When SrBON [P2<sub>1</sub>/c] is calculated with r²SCAN + spin-orbit coupling, the energy separation of the spin-split valence bands is 0.00 meV, the valence-band linear Rashba/Dresselhaus spin-splitting coefficient is 0.00 eV Å, the spin splitting of the conduction band is 0.00 meV and the CB spin-splitting coefficient α is 0.00 eV Å.